Computed values

tetragonal V2In (space group I4/mmm)
functional: PBEsol
mean density of states in a window of roughly ±0.2 eV centred on E_F: 0.705 states/eV per atom
mean magnitude of the group velocity on the Fermi surface: 3.465 10⁵ m/s

orthorhombic Y5SbP4 (space group Immm), +2.25% shear deformation between [010] and [001]
functional: LDA
mean density of states in a window of roughly ±0.2 eV centred on E_F: 0.134 states/eV per atom

orthorhombic WMoSiGe3 (space group Amm2)
functional: EV93
mean density of states in a window of roughly ±0.2 eV centred on E_F: 0.148 states/eV per atom

trigonal In2GaAs2Sb (space group P3m1), under uniaxial strain of -0.8% in the [0001] direction
functional: TM
mean density of states in a window of roughly ±0.2 eV centred on E_F: 0.059 states/eV per atom
strain energy: -0.133 meV per atom
uniaxial normal stress (compression negative): -0.447 GPa

tetragonal Lu2SnO (space group P4/nmm)
functional: HSE06
mean density of states in a window of roughly ±0.2 eV centred on E_F: 0.094 states/eV per atom

L10 VPt, (100) plane strained biaxially by +3%
functional: r2SCAN
mean density of states in a window of roughly ±0.2 eV centred on E_F: 0.692 states/eV per atom
mean magnitude of the group velocity on the Fermi surface: 4.584 10⁵ m/s
strain energy: 44.97 meV per atom
half-trace of the in-plane stress tensor (compression negative): 16.15 GPa

Ti3MoSi2Ge2 (space group Pmm2)
functional: WC
mean density of states in a window of roughly ±0.2 eV centred on E_F: 0.547 states/eV per atom

tetragonal Co2RuSi2 (space group I4/mmm), ε_biax = +2% in the (001) plane, all other strains zero
functional: r2SCAN
mean density of states in a window of roughly ±0.2 eV centred on E_F: 0.527 states/eV per atom
spin polarisation near the Fermi level: -62.03 %
largest local spin magnetic moment μ_spin: 1.379 Bohr magnetons
strain energy: -20.01 meV per atom
half-trace of the in-plane stress tensor (compression negative): 4.686 GPa

rhombohedral ZrTe2 (space group R-3m)
functional: LDA
mean density of states in a window of roughly ±0.2 eV centred on E_F: 0.335 states/eV per atom
mean magnitude of the group velocity on the Fermi surface: 5.737 10⁵ m/s
Voigt–Reuss–Hill shear modulus: 14.04 GPa
polycrystalline Young's modulus (Hill): 36.80 GPa
C11: 74.69 GPa
C12: 17.78 GPa

LaPt2GeSb (space group P4/nmm)
functional: r2SCAN
mean density of states in a window of roughly ±0.2 eV centred on E_F: 0.353 states/eV per atom

tetragonal V5CrFe4 (space group P4/mmm)
functional: rVV10
mean density of states in a window of roughly ±0.2 eV centred on E_F: 1.117 states/eV per atom
spin polarisation near the Fermi level: 57.24 %
Voigt–Reuss–Hill shear modulus: 75.79 GPa
polycrystalline Young's modulus (Hill): 203.5 GPa
C11: 319.9 GPa
C12: 158.6 GPa

cubic BaNbO3
functional: PBEsol+SOC
mean density of states in a window of roughly ±0.2 eV centred on E_F: 0.242 states/eV per atom